DFT results

Task: estimate the HSE06+SOC result for In0.125Al0.8125Ga0.0625N/GaN on GaN(0001).
Answer: electron barrier from the first layer into the second -0.566 eV, computed first layer's gap 4.217 eV and computed second layer's gap 3.223 eV